DFT results

Within LDA (VWN), Sr2AuP (space group Fm-3m) is found to have a hole mass (harmonic mean over directions) of 0.167 m_e. Within AM05, AgTlGeBr6 (space group P312) is found to have a hole mass (harmonic mean over directions) of 0.949 m_e. InGaAl2AsPSb2 (space group P1) was studied in SCAN+rVV10, where its hole mass (harmonic mean over directions) equals 0.165 m_e and its energy of mixing from InGaAl2P2Sb2 and InGaAl2As2Sb2 in the P2 structure equals 0.630 meV/atom. ScHI2 (space group R3m) (+1.5% shear strain between [1-100] and [0001]) was studied in LDA, where its hole mass (harmonic mean over directions) equals 1.327 m_e, its energy relative to the unstrained cell equals 0.135 meV/atom and its shear stress equals 0.134 GPa. AgBC4P3N (space group R3m) was studied in PBEsol+D3(BJ) (remark: doubtful), where its hole mass (harmonic mean over directions) equals 1.676 m_e. CsBaHgBi (space group F-43m) (on the lattice of RbBaHgBi) was studied in TM, where its hole mass (harmonic mean over directions) equals 0.284 m_e. Within HSE06+D3(BJ), C10H8N2O2Te (space group P-1) (remark: doubtful) is found to have a hole mass (harmonic mean over directions) of 1.919 m_e. Within rSCAN, C10H8N2 (space group P2_1/c) (remark: doubtful) is found to have a hole mass (harmonic mean over directions) of 4.745 m_e. BaLuO6Cl (space group P312) was studied in LDA (remark: doubtful), where its hole mass (harmonic mean over directions) equals 3.365 m_e. keatite (silicon dioxide) (space group P4_32_12) (+1.2% shear strain between [001] and [110]) was studied in SOGGA11 (remark: doubtful), where its hole mass (harmonic mean over directions) equals 3.360 m_e. A freestanding sheet of ThOHCl (space group R-3m) (2 layers) was studied in r2SCAN+D3(BJ), where its hole mass (harmonic mean over directions) equals 4.371 m_e.